First-principles data

cubic WMo (Fd-3m, No. 227) / r2SCAN meta-GGA / Fermi-level DOS projected onto W 5d orbitals (per eV per W atom) 0.42 / Fermi-level DOS projected onto Mo 4d orbitals (per eV per Mo atom) 0.44
rhombohedral LuBi3O6 (R-3, No. 148), substitutional cobalt impurity at the lutetium site (CoLu), Wyckoff site 3a, x = 0, y = 0, z = 0 / r2SCAN with HSE06 band edges (remark: further charges may be stable; Its formation energy is below zero at every Fermi level, so either the crystal takes up this defect in bulk, or a competing phase that would limit it isn't listed) / charge-state transition level (-1/-2) referenced to the VBM 3.15 eV / charge-state transition level (-1/-2) under the CBM 0.30 eV
GdCr3(BO3)4 (R32) / r2SCAN+U / elastic constant C11 378 GPa / elastic constant C12 178 GPa / elastic constant C13 118 GPa / elastic constant C33 227 GPa / elastic constant C44 67.8 GPa / elastic constant C14 42.3 GPa
cubic Heusler Mn3Ga, (111) biaxial strain, ε = +3% / MACE-MPA-0 (machine-learned potential) / total energy per atom referenced to zero strain 21.84 meV/atom / average in-plane stress (tensile positive) 8.895 GPa
tetragonal YMg4Rh2 (P42/mnm, No. 136) / r2SCAN meta-GGA / average Bader volume per Y atom 17.9 Å^3 / average Bader volume per Mg atom 7.2 Å^3 / average Bader volume per Rh atom 45.2 Å^3
tetragonal Li2Mg2RhPdZn2 (P-4m2, No. 115) / r2SCAN meta-GGA / Fermi-level DOS projected onto Rh 4d orbitals (per eV per Rh atom) 0.46 / Fermi-level DOS projected onto Pd 4d orbitals (per eV per Pd atom) 0.12 / Fermi-level DOS projected onto Zn 3d orbitals (per eV per Zn atom) 0.008
SiGe(110)/MgNb2O6(100) interface / r2SCAN+rVV10 / ideal work of separation 0.92 J/m^2 / shortest film–substrate distance 1.75 Å / interfacial dipole shift 2.09 eV
rhombohedral GaAlP2 (R3m, No. 160) / r2SCAN meta-GGA / modulus of rigidity (G) 54 GPa / Young modulus 136 GPa
tetragonal Ag2ZnCl4 (I-42m, No. 121) / HISS+SOC / electron band mass 0.41 m_0
MnS2 (R-3m), on the lattice of TiS2 / r2SCAN+rVV10 / average nearest-neighbor distance ⟨d_NN⟩ 2.353 Å / avg. NN distance at the Mn site (6 neighbors) 2.353 Å
cubic Y12Ni6Pb (Im-3, No. 204), (211) surface, Y-terminated, with a half layer of Y and Ni beneath / r2SCAN meta-GGA / mean of the two principal surface stresses (tension positive) 0.8 N/m
cubic As5Se8 (F-43m, No. 216) / r2SCAN+rVV10 / R at λ = 450 nm 50 % / R at λ = 550 nm 42 % / R at λ = 633 nm 40 % / R at λ = 650 nm 43 %
Mn2Fe (C2/c) / r2SCAN+rVV10 (remark: doubtful: it includes the strain energy of another functional's geometry) / formation energy from the elements 0.49 eV/atom
rhombohedral RhTe6I3 (R-3c, No. 167) / r2SCAN+rVV10 / maximum phonon frequency 202 cm⁻¹ / phonon band center 106 cm⁻¹ / Debye temperature Θ_D based on the mean phonon frequency ⟨ω⟩ 202 K / width of the largest phonon bandgap 21 cm⁻¹ / ZPE 19.6 meV/atom / specific heat at constant volume at 298 K 0.194 kJ/(kg K)
orthorhombic ZrO(SO4) (Pnma, No. 62) / r2SCAN meta-GGA (remark: has imaginary modes; without LO-TO splitting) / ω_max(Γ) 1261 cm⁻¹
ZrAs2 (Pnma) / DFT (PBEsol) / modulus of rigidity (G) 78 GPa / Young modulus 194 GPa
rhombohedral Mg2MnWO6 (R3, No. 146) / r2SCAN+U / electron effective mass m_n* (density of states) 7.7 m_0 / N_c at 300 K 5.3e+20 per cm³ / CB1–CB2 separation within the CBM spin channel 0.05 eV / hole effective mass m_h* 6.9 m_0 / valence-band density-of-states effective mass 12 m_0 / hole effective density of states (Nv) at 300 K 1e+21 per cm³
orthorhombic FrCuO (Cmcm, No. 63), (100) surface, 6.1 Å thick film / r2SCAN meta-GGA / surface energy γ 0.19 J/m^2
cubic CeAu2In (Fm-3m, No. 225) / r2SCAN meta-GGA / R at λ = 450 nm 40 % / R at λ = 550 nm 56 % / R at λ = 633 nm 62 % / R at λ = 650 nm 65 %
Hf2Ru6B (Fm-3m) / r2SCAN meta-GGA (remark: metallic, and in good metals electrons carry most of the heat) / electronic thermal conductivity from the Wiedemann–Franz law at 300 K 17 W/mK / B/G ratio 2.41 / speed of longitudinal sound waves 5.64 km s⁻¹ / transverse sound velocity 2.91 km s⁻¹ / Debye sound velocity v_D 3.26 km s⁻¹ / Θ_D 401 K / theoretical minimum κ_L 1.1 W/mK
tetragonal TiIn3 (I4/mmm, No. 139) / r2SCAN meta-GGA / product λ⟨ω²⟩ of EPC constant and mean square phonon frequency 55.4 meV² / ω_log (r2SCAN, with any SOC correction) 13.4 meV
HfZrO4 (P-1) / r2SCAN meta-GGA / static k value 18.8; vs experiment: Hf0.5Zr0.5O2 (alloy, mixed orthorhombic/tetragonal): static permittivity 61 (298 K, 10 nm ALD film, oxygen-deficient (0.1 s ozone dose), 1 kHz, zero bias, small-signal capacitance)
monoclinic Sc2W2C3 (C2/m, No. 12), (001) surface, 10.3 Å thick film / HSE12 / E_vac − E_F 4.44 eV
monoclinic Tl2TeO3 (P21/c, No. 14) / r2SCAN+rVV10 / bulk modulus B 26 GPa
Mg2VGa3 (Cmcm) / r2SCAN meta-GGA / Fermi-level DOS projected onto V 3d orbitals (per eV per V atom) 0.99 / Fermi-level DOS projected onto Ga 4s orbitals (per eV per Ga atom) 0.055 / Fermi-level DOS projected onto Ga 4p orbitals (per eV per Ga atom) 0.29
tetragonal Ba2YCu2InO7 (P4/mmm, No. 123) / r2SCAN shifted to the HSE06 gap / refractive index at 589 nm (E ⊥ c) 2.56 / c-axis refractive index at 589 nm 2.07
orthorhombic Sc6Ag5 (Immm, No. 71) / r2SCAN meta-GGA / occupation n_3d per Sc atom 1.8 / E_F-referenced center of mass of the occupied Sc 3d partial DOS -1.58 eV / occupation n_4d per Ag atom 9.7 / E_F-referenced center of mass of the occupied Ag 4d partial DOS -5.47 eV
monoclinic AgBiVO5 (C2/c, No. 15) / HSE06 hybrid DFT / calculated fundamental gap including spin–orbit effects 0.00 eV
monoclinic SrBiO2Br (P21/m, No. 11), (010) surface, 4.2 Å thick film / r2SCAN meta-GGA / surface energy γ 0.46 J/m^2
KLiCrCl6 (C2) / r2SCAN+U+rVV10 shifted to the HSE06 gap / calculated absorption onset relative to the band gap 0.06 eV / direct absorption onset at α = 10 μm⁻¹ 1.35 eV / direct optical absorption coefficient α at λ = 589 nm 17 per μm / ideal solar cell efficiency η (thickness L = 0.5 μm, direct absorption) 29.4 %
monoclinic C12H12CaN2O8 (P21/c, No. 14), carbon vacancy defect (VC), Wyckoff 4e, x = 0.28, y = 0.58, z = 0.06, equilibrated with the competing phases the compound would decompose into / r2SCAN+rVV10 with HSE06 band edges / energy of formation for net charge +1 with the electron chemical potential at the VBM 1.83 eV / energy of formation for net charge 0 with the electron chemical potential at the VBM 2.23 eV / energy of formation for net charge -1 with the electron chemical potential at the VBM 4.73 eV / energy of formation for net charge -2 with the electron chemical potential at the VBM 9.34 eV
orthorhombic Ce3NbO4S3 (Pbam, No. 55) / r2SCAN meta-GGA / volume per atom 17.9 Å³ per atom